Ti₂HfSiO₈ (space group Pm) was studied in DFT (PBEsol), where its unit cell volume equals 122.9 Å³ and its number of atoms in the cell equals 12. Ti2C (space group P-3m1) was studied in DFT (PBEsol), where its unit cell volume equals 38.84 Å³, its number of atoms in the cell equals 3 and its volume per atom equals 12.95 Å³. Within PBE+U, CrCuAgF₆ (space group P4₂nm) is found to have a unit cell volume of 241.9 Å³, a number of formula units Z of 2 and a volume per atom of 13.44 Å³. Within DFT (r2SCAN), AlGa₃Sb₃As (space group Pm) is found to have a unit cell volume of 219.4 Å³ and a number of atoms in the cell of 8. C₈H₁₆N₂O₁₂Se₂V₂ (space group P-1) was studied in r2SCAN+rVV10, where its unit cell volume (42 atoms) equals 407.4 Å³. Within DFT (PBEsol), GaAlTi₄C₂ (space group P-6m2) is found to have a unit cell volume of 107.8 Å³ and a number of atoms in the cell of 8. Within DFT (r2SCAN), InPd₂Ba (space group Pmmn) is found to have a unit cell volume of 207.3 Å³ and a number of formula units Z of 2. CoIrMo₂ (space group P4/mmm) was studied in DFT (PBEsol), where its unit cell volume equals 54.36 Å³, its number of formula units Z equals 1 and its volume per atom equals 13.59 Å³. Within DFT (r2SCAN), AgZr₈ (space group I4/mmm) is found to have a unit cell volume of 402.1 Å³ and a number of formula units Z of 2. AlIn3P4 (space group P-43m) was studied in DFT (PBE), where its unit cell volume equals 199.1 Å³, its number of atoms in the cell equals 8 and its volume per atom equals 24.89 Å³. Within DFT (PBEsol), Na2SrBr4 (space group C2/m) is found to have a unit cell volume of 446.5 Å³ and a number of formula units Z of 2. Within DFT (PBEsol), NaBi2 (space group Fd-3m) is found to have a unit cell volume of 803.5 Å³, a number of formula units Z of 8 and a volume per atom of 33.48 Å³. Within DFT (PBE), VTi₂H₆ (space group I4/mmm) is found to have a unit cell volume (Z = 2) of 123.5 Å³. Within DFT (r2SCAN), zinkosite (anhydrous zinc sulfate) is found to have a unit cell volume of 273.8 Å³, a number of formula units Z of 4 and a volume per atom of 11.41 Å³. Ta2O5(CO2) (space group P-1) was studied in r2SCAN+rVV10, where its unit cell volume equals 984.0 Å³, its number of atoms in the cell equals 80 and its volume per atom equals 12.30 Å³. Within DFT (PBE), In₂ZnGeO₆ (space group P-6m2) is found to have a unit cell volume of 126.0 Å³, a number of formula units Z of 1 and a volume per atom of 12.60 Å³.